Calculated properties

1. PbSn2TeSe2 (Pnma, #62): r2SCAN+rVV10 density 6.86 g/cm^3, cohesive energy per atom 3.44 eV/atom
2. NiMoO4·H2O (C2/c): r2SCAN+U calculated band-gap energy 3.40 eV
3. LaAgSn (P63/mmc, #194), 119Sn Mössbauer parameters: r²SCAN tin isomer shift referenced to SnO2 or CaSnO3 1.74 mm/s, Mössbauer quadrupole splitting of tin 0.39 mm/s, tin electric field gradient (V_zz) -4.76 ×10²¹ V/m², Sn-site field-gradient asymmetry parameter 0.00
4. AsI (C2/m): HSE calculated smallest direct gap 1.36 eV, calculated band-gap energy (incl. SOC) 1.24 eV, calculated smallest same-k valence-to-conduction gap with SOC 1.24 eV
5. NaZnAlN2 (P2/m, #10): r²SCAN density 4.02 g/cm^3, cohesive energy per atom 3.86 eV/atom
6. AcCdBiO (P4/nmm, #129): r2SCAN+rVV10 E_hull 0.0 meV/atom, cohesive energy per atom 4.51 eV/atom, density 9.40 g/cm^3, formation energy E_f calculated with spin–orbit coupling (SOC) -1.854 eV/atom
7. KNa2NiO2 (P21/c, #14): r²SCAN C11 43.3 GPa, C12 34.0 GPa, C13 43.5 GPa, C22 66.1 GPa, C23 26.5 GPa, C33 71.3 GPa
8. Fe2Ni5Rh (Pbam, #55): r²SCAN iron electric field gradient (V_zz) 1.43 ×10²¹ V/m², Fe-site field-gradient asymmetry parameter 0.04, rhodium electric field gradient (V_zz) -1.44 ×10²¹ V/m², Rh-site field-gradient asymmetry parameter 0.86
9. non-crystalline Si36.36N18.18O45.45 (at.%), Na at an interstitial site: HSE (remark: this method failed its lab check in oxides; a learned potential made the glass; HSE06 spreads holes too much in silica; the carrier often lies away from the defect) SD of the (+1/0) level above E_V over sites 0.92 eV
10. LiMnGeO4 (Imma): r2SCAN+U electron effective mass for density of states calculations 3.5 m_e, N_c at 300 K 1.7e+20 cm⁻³, E(next same-spin CB) − E(lowest CB) 1.66 eV, effective hole mass 2.1 m_e, m_h* (DOS) 3.6 m_e, effective valence band density of states (300 K) 1.7e+20 cm⁻³
11. Ba2CrTaS6 (R-3m, #166): r²SCAN calculated band-gap energy 0.86 eV
12. bilayer with zirconium nitride bromide on top of In2Se3-oct: r2SCAN+rVV10 with HSE06 band edges CBM of ZrNBr relative to In2Se3-oct 0.960 eV
13. SrAgScTe2Se (Cmcm, #63): r2SCAN+rVV10 shifted to the HSE06 gap calculated absorption onset relative to the band gap 0.38 eV, absorption threshold for vertical transitions at α = 10 μm⁻¹ 2.46 eV, direct optical absorption coefficient α at λ = 589 nm 5.3 per μm, ideal PCE at 0.5 μm absorber thickness (direct transitions only) 21.5 %
14. AgGeAsSe (R3m, #160): r²SCAN formation energy per atom -0.08 eV/atom
15. ordered YScSe1.5S0.5 (Pm, #6), under biaxial strain of -3% in the (001) plane: r²SCAN average volume per atom 20.8 Å3/atom
16. LaWN3 (P4mm, #99): r²SCAN lanthanum electric field gradient (V_zz) 6.53 ×10²¹ V/m², La-site field-gradient asymmetry parameter 0.00, La quadrupolar coupling magnitude 32.5 MHz, frequency of the uppermost La NQR line 6.97 MHz, tungsten electric field gradient (V_zz) 30.7 ×10²¹ V/m², W-site field-gradient asymmetry parameter 0.00